formula & symmetry & method & energy spacing of the two uppermost valence bands [eV] \\
\hline
Ca6Cl2HN3 & P-3m1, no. 164 & r2SCAN meta-GGA & 0.00 \\
C22H13IO2 & P-1 & r2SCAN+rVV10 & 0.12 \\
C19H16BrNO & P21, no. 4 & r2SCAN+rVV10 & 0.00 \\
SSc2Se2 & C2/m, no. 12 & r2SCAN meta-GGA & 0.09 \\
full-Heusler Na2SbTl & - & r2SCAN+rVV10 & 0.21 \\
C12H11N5O2S & Pc, no. 7 & r2SCAN+rVV10 & 0.07 \\
SmYO2(O2) & Cm & r2SCAN meta-GGA & 0.55 \\
C13H10FNO & P-1, no. 2 & r2SCAN+rVV10 & 0.01 \\
KLi3Pa4O12 & Im-3 & r2SCAN meta-GGA & 0.00 \\
MgHg2Te3 & Cc & r2SCAN+rVV10 & 0.00 \\
Br5ClCs6 & C2/m, no. 12 & r2SCAN+rVV10 & 0.00 \\
tribromofluoromethane & Pnma, no. 62 & r2SCAN+rVV10 & 0.00 \\
TlLaP2S6 & P21/c & r2SCAN+rVV10 & 0.00 \\
Br5CdLiRb2 & Cmc21, no. 36 & r2SCAN+rVV10 & 0.00 \\
Cl4CsOV & C2, no. 5 & r2SCAN+rVV10 & 0.35 \\
As2RbS4 & P-1, no. 2 & r2SCAN+rVV10 & 0.29 \\
Ag5Cl2PS4 & Amm2, no. 38 & r2SCAN meta-GGA & 0.05 \\
Hg2TlF & Pmmn & r2SCAN+rVV10 & 1.29 \\
lithium zirconium chloride & P-31c, no. 163 & r2SCAN+rVV10 & 0.10 \\
F6HfHg3Te2 & P-3m1, no. 164 & r2SCAN+rVV10 & 0.00 \\
AgTaO3 & R-3c & r2SCAN meta-GGA & 0.00 \\
C14H20N2O & P-1 & r2SCAN+rVV10 & 0.02 \\
C3H11Br3InNSi & P21/c, no. 14 & r2SCAN+rVV10 & 0.00 \\
HfMgN2 & Pnma, no. 62 & r2SCAN meta-GGA & 0.67 \\
Rb2ScTe4Y & P2/m, no. 10 & r2SCAN+rVV10 & 0.00 \\
PbSnTe2 & P4/mmm & r2SCAN+rVV10 & 0.68 \\
Br4Cs2I2Th & I4/mmm, no. 139 & r2SCAN+rVV10 & 0.00 \\
C13H20O4 & C2, no. 5 & r2SCAN+rVV10 & 0.06 \\
Cl2O7Pr2Ta2 & C2/m, no. 12 & r2SCAN meta-GGA & 0.13 \\
ClFrO2Se & P21/m, no. 11 & r2SCAN+rVV10 & 0.00 \\
ordered Cs0.5Na0.5Br & P4/nmm, no. 129 & r2SCAN+rVV10 & 0.00 \\
O7SnTi3 & P21/m, no. 11 & r2SCAN meta-GGA & 0.00 \\